Simulation summary

Formula; Symmetry; System; Theory; Remark; Result
delafossite AgScO2; R-3m; (01-12) slab, terminated by O over AgSc, from the bulk band edges; HSE06; -; surface ionisation energy 6.14 eV
amorphous Si57Al16Mg16Sr11 oxide; -; -; r2SCAN+rVV10; "a learned potential made the glass; this method failed its lab check; its conductivities tend to be low"; "Allen–Feldman thermal conductivity κAF at T = 100 K 0.446 W/m·K; Allen–Feldman thermal conductivity κAF at T = 150 K 0.623 W/m·K; Allen–Feldman thermal conductivity κAF at T = 200 K 0.747 W/m·K; Allen–Feldman thermal conductivity κAF at T = 250 K 0.835 W/m·K; Allen–Feldman thermal conductivity κAF at T = 400 K 0.985 W/m·K; Allen–Feldman thermal conductivity κAF at T = 500 K 1.04 W/m·K"
MnRhSi; Pnma; -; r2SCAN+SOC; -; "magneto-crystalline anisotropy energy density K_MCA 0.26 MJ/m³; E_MCA 0.069 meV per magnetic atom; anisotropy field 0.62 T; hardness parameter κ 0.54; upper bound on (BH)_max 228 kJ/m³; spin contribution to the magnetization 1.07 T"
Ba2Gd2O5; P4mm; -; HSE06; -; theoretical bandgap energy 3.90 eV
CsCl-type CoSi; -; -1.5% biaxial strain parallel to (001); r2SCAN+rVV10; -; magnetic moment per atom 0.43 Bohr magnetons per atom
Mn3TeO6; R-3; (0001) slab; r2SCAN+U; -; surface energy per unit area 0.89 J/m^2
Cs2I4O11; P21/c; Ho on Cs's site, site 4e at 0.37 0.25 0.43; r2SCAN with HSE06 band edges; further charges may be stable; "ZPL of the conduction-band-to-defect transition (initial charge state +1) 2.26 eV; relaxation energy for electron capture in charge state +1 1.43 eV; Eem (radiative e⁻ capture, initial charge +1) 0.83 eV; FWHM at room temperature of the luminescence from electron capture by a centre of charge +1 0.69 eV"
SrRuF5; C2/c; -; r2SCAN; -; "modulus of the ruthenium nuclear quadrupole coupling e²Qq/h 185 MHz; frequency of the uppermost Ru NQR line 51.5 MHz"
C26H24CoN10O4S4; P-1; -; r2SCAN+rVV10 shifted to the HSE06 gap; -; "static refractive index n(0) 1.89; optical dielectric constant 3.58; refractive index at 589 nm 2.05; long-wavelength refractive-index anisotropy 0.456; birefringence Δn at 589 nm 0.750; lowest photon energy with direct absorption coefficient α_dir ≥ 1 μm⁻¹ 2.19 eV"
Zr3TaC2N2; R-3m; -; PET-OMat-S (machine-learned potential); -; "arithmetic mean of the Voigt and Reuss shear moduli 154.7 GPa; aggregate Young's modulus Y (VRH) 384.2 GPa; single-crystal elastic constant C11 445.3 GPa; single-crystal elastic constant C12 134.6 GPa; single-crystal elastic constant C13 162.1 GPa; single-crystal elastic constant C33 421.9 GPa"
Zr3PtNiAgAl3; P-6; -; HSE06; without LO-TO splitting; highest optical phonon frequency at Γ 340 cm⁻¹
SrZn2Cl6; C2/c; -; HSE06; -; theoretical bandgap energy 5.61 eV
non-crystalline Se0.66Sb0.24Ge0.1; -; -; r2SCAN with HSE06's shift; a learned potential made the glass; refractive index at 1550 nm 2.977
LiCr5Te8; F-43m; -; r2SCAN+rVV10; -; N(EF) including spin-orbit coupling 0.21 per eV per atom
Li2Ti2NiPdIn2; P-4m2; -; r2SCAN; -; theoretical bandgap energy 0.46 eV
SrGaO(BO3); Pccn; -; r2SCAN; -; "r.m.s. amplitude of vibration of strontium parallel to the a axis at 298 K 0.087 Å; u_rms(Sr) along b at 298 K 0.096 Å; u_rms,∥c(Sr, 298 K) 0.096 Å; r.m.s. amplitude of vibration of gallium parallel to the a axis at 298 K 0.088 Å; u_rms(Ga) along b at 298 K 0.095 Å; u_rms,∥c(Ga, 298 K) 0.071 Å"
SrScInBr6; P-31c; -; r2SCAN+rVV10; -; "Br-site Vzz 11.8 ×10²¹ V/m²; Br quadrupolar asymmetry parameter ηQ 0.80; modulus of the bromine nuclear quadrupole coupling e²Qq/h 88.1 MHz; frequency of the uppermost Br NQR line 48.5 MHz"
Ag2S; Cmcm; p-type carriers; HSE06+SOC; -; "thermopower at room temperature for a doping level of 1e+18 cm⁻³ 622 uV/K; thermopower at room temperature for a doping level of 1e+19 cm⁻³ 424 uV/K; thermopower at room temperature for a doping level of 1e+20 cm⁻³ 231 uV/K; thermopower at room temperature for a doping level of 1e+21 cm⁻³ 84 uV/K"
Pd3Se8; R-3; -; r2SCAN+rVV10; -; atomic volume 21.1 Å3/atom
Cs2CuMoS4; Fddd; -; r2SCAN+rVV10 shifted to the HSE06 gap; -; "theoretical absorption onset relative to the band gap 0.17 eV; lowest photon energy with direct absorption coefficient α_dir ≥ 10 μm⁻¹ 2.16 eV; absorption coefficient at 589 nm from direct transitions 9.0 per μm; photovoltaic efficiency limit of a 0.5 μm film from direct optical transitions 21.9 %"
Cu2MoO3; P21; -; r2SCAN; -; magnetic moment per atom 0.00 Bohr magnetons per atom
HfCu2Au2; R-3m; -; r2SCAN; -; "average Bader charge of Hf 1.82 e; average Bader charge of Cu -0.07 e; average Bader charge of Au -0.84 e"
KAmNb4O12; Amm2; -; HSE06; -; theoretical bandgap energy 2.62 eV
CaZn7O8; P3m1; -; r2SCAN; signs depend on the cell's orientation; "lattice-mediated part of the Pockels coefficient r33 -0.24 pm/V; lattice-mediated part of the Pockels coefficient r51 -0.01 pm/V; lattice-mediated part of the Pockels coefficient r13 0.03 pm/V; lattice-mediated part of the Pockels coefficient r22 0.12 pm/V"
YZn(111)/WSe2(0001); -; -; r2SCAN+rVV10 with HSE06 band edges; this method failed a lab check: a barrier's change between two metals on one substrate; "ΦBn 0.38 eV; ΦBp 1.04 eV"
TiV2Sb; Ama2; -; r2SCAN; -; "Ti-site Vzz -1.79 ×10²¹ V/m²; Ti quadrupolar asymmetry parameter ηQ 0.41; modulus of the titanium nuclear quadrupole coupling e²Qq/h 10.7 MHz; frequency of the uppermost Ti NQR line 2.26 MHz; Sb-site Vzz 2.57 ×10²¹ V/m²; Sb quadrupolar asymmetry parameter ηQ 0.58"
Hf2NiSi3; Fmmm; -; r2SCAN; -; "imaginary part of the dielectric constant due to interband transitions at 3 eV 19; imaginary part of the dielectric constant due to interband transitions at 5 eV 13"
anatase TiO2; I41/amd; N on O's site next to N on O's site; r2SCAN; "N_O–N_O(+6) may not be converged; a level of N_O–N_O may be missing"; trap level Et − Ev (+4/+6) 0.40 eV
SrCaSi; Pnma; (100) slab, terminated by Sr over Ca, from the bulk band edges; HSE06; -; surface ionisation energy 2.34 eV
monolayer SnSe on Td-MoTe2; -; -; r2SCAN+rVV10; -; "unrelaxed W_sep 0.374 J/m^2; monolayer–substrate separation 3.10 Å; WF of the contact 4.78 eV; vacuum level change (sheet-covered minus bare surface) -0.122 eV"
CoGe2Al6; P-62m; -; PBEsol+DMFT; -; "largest long-lived d-shell local moment in the paramagnetic state 0.000 μB; largest instantaneous d-shell moment m_inst 1.305 μB; mass enhancement m*/m 1.039"
Y2Ir2Ge; C2/c; -; the Boltzmann equation for a metal (r2SCAN, scaled by Ziman's formula, with PBEsol's spin-orbit correction); -; phonon-limited resistivity at 77 K from the Ziman formula (r2SCAN, including any spin-orbit correction) 29.39 μΩ-cm